Simulation summary

Formula	Symmetry	Method	Result
L21 Rh2CuSn	-	r²SCAN	centre wavenumber of the strongest Raman band 171 cm-1
CaSn2O3	Pnma, orthorhombic	r2SCAN+rVV10 and r2SCAN	centre wavenumber of the strongest Raman band 127 cm-1; integrated intensity of the strongest Raman line as a percentage of the total 18; Raman scattering efficiency of the most intense mode 700 ×10⁻⁹ per cm per sr; Raman scattering efficiency integrated over the whole spectrum 3900 ×10⁻⁹ per cm per sr; average high-frequency dielectric constant ε_∞ 5.55